Calculated properties

PW91 gives cubic Pd2LiSb (space group Fm-3m, No. 225) a volume of the conventional unit cell (Z = 4) of 263.4 Å³.
PET-OMAD-S (machine-learned potential) predicts that tetragonal In2Zn2ScLu3 (space group I4mm, No. 107) has a volume of the conventional unit cell of 345.3 Å³, a number of formula units Z of 2 and a volume per atom of 21.58 Å³.
DFT-PBEsol gives wurtzite AlAs (space group P63mc, No. 186) a volume of the conventional unit cell (Z = 2) of 91.69 Å³ and a volume per atom of 22.92 Å³.
DFT-r2SCAN gives monoclinic RbAuS2O8 (space group C2/m, No. 12) a volume of the conventional unit cell (Z = 2) of 348.5 Å³ and a volume per atom of 14.52 Å³.
r2SCAN+rVV10 predicts that orthorhombic LiRbO (space group Pnma, No. 62) has a volume of the conventional unit cell (12 atoms) of 197.9 Å³.
DFT-r2SCAN predicts that tetragonal Rh6Mn4InLi (space group I4/mmm, No. 139) has a volume of the conventional unit cell of 340.7 Å³ and a number of formula units Z of 2.
DFT-r2SCAN gives CsSb(SO4)2 (space group P212121) a volume of the conventional unit cell of 765.6 Å³ and a number of formula units Z of 4.
DFT-r2SCAN predicts that hexagonal AlWHf (space group P-6m2, No. 187) has a volume of the conventional unit cell of 52.68 Å³ and a number of atoms in the cell of 3.
DFT-r2SCAN predicts that trigonal GaIn2Sb3 (space group P3m1, No. 156) has a volume of the conventional unit cell (6 atoms) of 198.7 Å³.
DFT-r2SCAN gives rhombohedral RhErBa3O6 (space group R-3c, No. 167) a volume of the conventional unit cell (hexagonal axes) of 1052 Å³, a number of formula units Z of 6 and a volume per atom of 15.94 Å³.
DFT-HSE06 predicts that hexagonal HfCaN2 (space group P63/mmc, No. 194) has a volume of the conventional unit cell of 103.9 Å³, a number of atoms in the cell of 8 and a volume per atom of 12.99 Å³.
DFT-r2SCAN gives hexagonal GaCu3Mg2 (space group P63/mmc, No. 194) a volume of the conventional unit cell of 174.0 Å³ and a number of formula units Z of 2.
r2SCAN+U predicts that triclinic Mn2Na3O5 (space group P1, No. 1) has a volume of the conventional unit cell of 209.4 Å³ and a number of formula units Z of 2.
DFT-PBEsol predicts that cubic ZnOsNa2C6N6 (space group Fm-3m, No. 225) has a volume of the conventional unit cell of 1170 Å³ and a number of atoms in the cell of 64.
GFN1-xTB (tight binding) predicts that rhombohedral Al2In3P5 (space group R-3m, No. 166) (remark: doubtful: the cell isn't fully relaxed) has a volume of the conventional unit cell (hexagonal axes, 30 atoms) of 563.7 Å³ and a volume per atom of 18.79 Å³.
r2SCAN+U+rVV10 predicts that triclinic NiSbO5P (space group P-1, No. 2) has a volume of the conventional unit cell of 188.5 Å³ and a number of atoms in the cell of 16.
DFT-PBE predicts that monoclinic Ta2AlLaSe8 (space group C2, No. 5) has a volume of the conventional unit cell (Z = 2) of 642.7 Å³ and a volume per atom of 26.78 Å³.
vdW-DF3-opt2 gives 2H-MoSe2 (space group P63/mmc) a volume of the conventional unit cell of 123.6 Å³ and a number of atoms in the cell of 6.
rev-vdW-DF2 gives rhombohedral ZrTeBrI (space group R3m, No. 160) a volume of the conventional unit cell (hexagonal axes) of 399.3 Å³ and a number of atoms in the cell of 12.
DFT-PBEsol gives rhombohedral Hf3N (space group R-3c, No. 167) a volume of the conventional unit cell (hexagonal axes) of 406.1 Å³ and a number of formula units Z of 6.
DFT-r2SCAN gives hexagonal Hf3CaN4 (space group P63/mmc, No. 194) a volume of the conventional unit cell of 195.8 Å³ and a number of formula units Z of 2.
DFT-PBEsol gives trigonal Ta4CN (space group P-3m1, No. 164) a volume of the conventional unit cell of 80.38 Å³ and a number of formula units Z of 1.
r2SCAN+rVV10 gives hexagonal Zr3O (space group P6322, No. 182) a volume of the conventional unit cell (8 atoms) of 142.6 Å³.
DFT (LDA) predicts that cubic GeS (space group F-43m, No. 216) has a volume of the conventional unit cell (Z = 4) of 207.3 Å³.